| compound | space group | system | method | result |
|---|---|---|---|---|
| NaBiRhO4 | Imma | - | r2SCAN | E_hull 97 meV per atom; cohesive energy per atom 4.07 eV atom⁻¹; density of states at the Fermi level 0.27 per eV per atom; unrenormalized Sommerfeld coefficient γ_0 4.48 mJ/(mol K²); mass per unit volume 6.65 g/cc; formation energy E_f calculated with spin–orbit coupling (SOC) -1.124 eV atom⁻¹ |
| Ta3MnB7 | Cmcm | - | r2SCAN | E_hull 56 meV per atom; cohesive energy per atom 7.05 eV atom⁻¹; density of states at the Fermi level 0.28 per eV per atom; unrenormalized Sommerfeld coefficient γ_0 7.2 mJ/(mol K²); mass per unit volume 11.32 g/cc; formation energy E_f calculated with spin–orbit coupling (SOC) -0.638 eV atom⁻¹ |
| Ir3Al4 | R-3m | - | r2SCAN | E_hull 49 meV per atom; cohesive energy per atom 6.03 eV atom⁻¹; density of states at the Fermi level 0.44 per eV per atom; unrenormalized Sommerfeld coefficient γ_0 7.21 mJ/(mol K²); mass per unit volume 10.97 g/cc; formation energy E_f calculated with spin–orbit coupling (SOC) -0.901 eV atom⁻¹ |
| Hf2ZnP | P21/m | - | r2SCAN | E_hull 61 meV per atom; cohesive energy per atom 5.23 eV atom⁻¹; density of states at the Fermi level 0.45 per eV per atom; unrenormalized Sommerfeld coefficient γ_0 4.24 mJ/(mol K²); mass per unit volume 11.15 g/cc; formation energy E_f calculated with spin–orbit coupling (SOC) -0.835 eV atom⁻¹ |
| YNbSi | I4/mmm | (100) face, 7.9 Å film | PBEsol+DMFT | linear specific heat coefficient γ 9.957 mJ/(mol K²) |
| 1T-Nb2CS2 | P-3m1 | +2.25% shear strain between [1-100] and [0001] | PBEsol+DMFT | linear specific heat coefficient γ 3.480 mJ/(mol K²) |
| Y2HfGe2 | P4/mbm | - | r2SCAN | E_hull 118 meV per atom; cohesive energy per atom 5.28 eV atom⁻¹; density of states at the Fermi level 0.61 per eV per atom; unrenormalized Sommerfeld coefficient γ_0 7.20 mJ/(mol K²); mass per unit volume 7.36 g/cc; formation energy E_f calculated with spin–orbit coupling (SOC) -0.807 eV atom⁻¹ |
| MnTa2Se4 | C2/m | - | r2SCAN | E_hull 23 meV per atom; cohesive energy per atom 5.08 eV atom⁻¹; density of states at the Fermi level 0.28 per eV per atom; unrenormalized Sommerfeld coefficient γ_0 4.62 mJ/(mol K²); mass per unit volume 8.58 g/cc; formation energy E_f calculated with spin–orbit coupling (SOC) -0.898 eV atom⁻¹ |